Calculated properties

monoclinic tridymite (SiO2) (Cc) by r2SCAN → electron effective mass along a direction 16° from [101] 0.55 m0, electron effective mass along b 0.56 m0, effective electron mass m*e (∥ [101̄]) 0.56 m0 [measured: SiO2 (amorphous): electron mass = 0.5 m_e (film, tunnelling effective mass, thermally grown thin oxide, Fowler-Nordheim tunnelling)]
tin vanadium fluoride Sn₂VF₆ (C2/m, monoclinic) by r²SCAN+U+rVV10 → conduction-band effective mass 4° off the bc-plane normal 0.59 m0, electron effective mass along b 0.78 m0, effective mass of electrons at an angle of 4° to the crystallographic c axis 1.8 m0